Calculated properties

## Cs2ThO3 in P63/mcm
r2SCAN meta-GGA results
net moment per formula unit: 0.00 μB

## KCuSc2Se4 in R3m
r2SCAN meta-GGA results
total magnetic moment per formula unit: 0.00 Bohr magnetons

## Bi2Hg5Si4F36 in P-3
HSE06+D3 results
magnetic moment: 0.00 μB/formula unit

## Cu2MnGeS4 in Pmn21
rSCAN results
remark: other calculations of this phase find no net moment
total magnetic moment per formula unit: 5.00 μB